Simulation summary

## Sc3IrAg2 [Cmmm]
r2SCAN results
conventional cell volume: 449.5 Å³
number of atoms in the cell: 24
volume per atom: 18.73 Å³

## tetragonal intermetallic W2Rh3Zn [P4/mmm]
LDA results
conventional cell volume: 82.55 Å³
number of formula units Z: 1

## monoclinic TiP3N6 [C2/c]
r2SCAN+rVV10 results
conventional cell volume: 418.8 Å³
number of atoms in the cell: 40

## tetragonal yttrium cobalt nickel germanide (Y2CoNi3Ge4) [P-4m2]
r2SCAN results
conventional cell volume: 157.4 Å³
number of atoms in the cell: 10

## monoclinic silver gold sulfide (Ag3Au5S4) [P2/m]
PBEsol results
conventional cell volume: 251.2 Å³
number of atoms in the cell: 12

## orthorhombic MgCdAl2In2S8 [Imm2]
r2SCAN results
conventional cell volume: 587.5 Å³
number of atoms in the cell: 28

## BaCu(SeO3)2 [P21/c]
r2SCAN+U results
conventional cell volume: 626.4 Å³
number of atoms in the cell: 40

## Li2InGaS3Se [P1]
r2SCAN results
conventional cell volume: 177.6 Å³
number of formula units Z: 1

## trigonal nickel gallium boride (Ni10Ga6B) [P-31m]
r2SCAN results
conventional cell volume: 195.3 Å³
number of formula units Z: 1

## LuFe2O4 [R-3m]
r2SCAN0 results
conventional cell volume (hexagonal axes, 21 atoms): 251.8 Å³
volume per atom: 11.99 Å³

## Zr3TiPt4Pd8 [I4/mmm]
GAM results
conventional cell volume: 526.8 Å³
number of formula units Z: 2

## trigonal manganese titanium oxide (Mn2TiO6) [P-31m]
r2SCAN+U results
conventional cell volume: 85.59 Å³
number of formula units Z: 1

## orthorhombic iron carbide (Fe3C2) [Cmcm]
HISS results
remark: doubtful: it relaxed to a cell whose proportions differ from the given one's by over 8%
conventional cell volume: 192.2 Å³
number of atoms in the cell: 20
volume per atom: 9.609 Å³

## BaSrIr2O6 [P3m1]
r2SCAN results
conventional cell volume: 145.3 Å³
number of atoms in the cell: 10

## orthorhombic SnSi2CGe2 [Imm2]
PBE results
conventional cell volume (Z = 2): 235.9 Å³
volume per atom: 19.66 Å³

## tetragonal HgInAt4 [I-4]
r2SCAN+SOC results
conventional cell volume (Z = 2): 579.7 Å³

## orthorhombic In2STe2 [Imm2]
HISS results
conventional cell volume (Z = 2): 335.4 Å³

## orthorhombic Rb2Cu2SSe [Amm2]
LDA results
conventional cell volume (12 atoms): 346.1 Å³
volume per atom: 28.84 Å³

## rock-salt YSe [Fm-3m]
HSE06 results
conventional cell volume (8 atoms): 188.9 Å³

## orthorhombic hafnium titanium silicide (HfTiSi2) [Cmmm]
vdW-DF2 results
remark: doubtful: it relaxed to a cell whose proportions differ from the given one's by over 8%
conventional cell volume (8 atoms): 140.6 Å³

## YRh2Sn [I4/mmm]
r2SCAN+rVV10 results
conventional cell volume (8 atoms): 142.3 Å³
volume per atom: 17.79 Å³

## orthorhombic zirconium titanium tungsten nitride (ZrTiW2N2) [Amm2]
PBEsol results
conventional cell volume: 155.1 Å³
number of formula units Z: 2
volume per atom: 12.93 Å³

## BaLu3ZrN5 [P21/m]
r2SCAN results
conventional cell volume (Z = 2): 287.0 Å³

## orthorhombic intermetallic HfPt6Zn5 [Cmmm]
r2SCAN results
conventional cell volume: 355.0 Å³
number of atoms in the cell: 24